Calculated properties

C₄H₆O₃ [P2₁/c] was studied in r2SCAN+rVV10, where its hole mass (along [101]) equals 5.0 m_e, its hole mass (along b) equals 12 m_e and its hole mass (at 15° from [10−1]) equals 23 m_e. Within r2SCAN+rVV10, Ca1 F6 Ru1 [C2/m] is found to have a hole mass (along [101]) of 6.5 m_e. Within r2SCAN+rVV10, C₁₅H₁₄F₃N₃O₃ [P1̄] is found to have a hole mass (at 6° from [1−10]) of 16 m_e and a hole mass (at 7° from the normal to the ab plane) of 47 m_e. CuNi2SbO6 [R3] was studied in r2SCAN+U, where its hole mass (in the ab plane) equals 8.8 m_e and its hole mass (along c) equals 10 m_e. Ga2 Pb1 S2 Se2 [Cccm] was studied in r2SCAN+rVV10, where its hole mass (along b) equals 0.41 m_e, its hole mass (along c) equals 0.82 m_e and its hole mass (along a) equals 1.8 m_e. magnesium metasilicate post-perovskite [Cmcm] was studied in r²SCAN, where its hole mass (along c) equals 1.9 m_e, its hole mass (along a) equals 1.9 m_e and its hole mass (along b) equals 12 m_e. ordered ZnTe₀.₅Se₀.₅ [R3m] was studied in r2SCAN+rVV10, where its hole mass (in the ab plane) equals 0.33 m_e and its hole mass (along c) equals 1.9 m_e. Within r2SCAN+U+rVV10, F6 Ni1 Re1 [P1̄] is found to have a hole mass (along c) of 6.0 m_e and a hole mass (at 7° from b) of 9.8 m_e. Within r2SCAN+U, Ag1 F6 Fe1 Tl2 [R3̄] is found to have a hole mass (in the ab plane) of 1.8 m_e and a hole mass (along c) of 2.0 m_e. Cl5 Cs3 Pd1 [P4/mbm] was studied in r2SCAN+rVV10, where its hole mass (in the ab plane) equals 14 m_e and its hole mass (along c) equals 10 m_e. Fr3TcO4 [Pmn21] was studied in r2SCAN+rVV10, where its hole mass (along a) equals 23 m_e and its hole mass (along c) equals 33 m_e. Ca1 Cu1 Mg30 O32 [P4/mmm] was studied in r²SCAN, where its hole mass (in the ab plane) equals 30 m_e. Ga1 O4 Ru1 [P2₁/c] was studied in r²SCAN, where its hole mass (along b) equals 1.9 m_e, its hole mass (at 12° from a) equals 4.2 m_e and its hole mass (at 12° from the normal to the ab plane) equals 5.7 m_e. C6H4CdN2O4S3 [P212121] was studied in r2SCAN+rVV10, where its hole mass (along a) equals 2.5 m_e and its hole mass (along b) equals 6.6 m_e. Within r2SCAN+rVV10, C₁₉H₁₆BrOP [P2₁] is found to have a hole mass (along b) of 7.0 m_e and a hole mass (at 5° from [10−1]) of 22 m_e. K7O2I3 [Cmmm] was studied in r2SCAN+rVV10, where its hole mass (along c) equals 0.72 m_e and its hole mass (along a) equals 6.5 m_e. Within r2SCAN+rVV10, Ga2 Se2 Sr1 Te2 [Cccm] is found to have a hole mass (along c) of 0.34 m_e, a hole mass (along a) of 1.0 m_e and a hole mass (along b) of 1.9 m_e. Lu(CO₃)(OH) [P2₁2₁2₁] was studied in r²SCAN, where its hole mass (along a) equals 1.9 m_e and its hole mass (along b) equals 5.3 m_e. Within r2SCAN+rVV10, AsPSe3 [Ima2] is found to have a hole mass (along c) of 0.75 m_e, a hole mass (along b) of 1.6 m_e and a hole mass (along a) of 28 m_e. Within r²SCAN, LuYO2(O2) [Cm] is found to have a hole mass (normal to the bc plane) of 1.2 m_e, a hole mass (along b) of 2.5 m_e and a hole mass (along c) of 9.4 m_e. GaS [P-6m2] was studied in r2SCAN+rVV10, where its hole mass (in the ab plane) equals 2.5 m_e and its hole mass (along c) equals 0.21 m_e. Ba2 Cu2 Np1 Se5 [C2/m] was studied in r2SCAN+rVV10, where its hole mass (along b) equals 0.70 m_e, its hole mass (at 3° from a) equals 1.4 m_e and its hole mass (at 3° from the normal to the ab plane) equals 7.6 m_e. C₁₃H₁₆O₃ [P2₁] was studied in r2SCAN+rVV10, where its hole mass (at 3° from a) equals 5.5 m_e and its hole mass (along b) equals 26 m_e. C₃H₃F₃N₄ [P2₁/c] was studied in r2SCAN+rVV10, where its hole mass (along c) equals 7.3 m_e and its hole mass (along b) equals 7.4 m_e.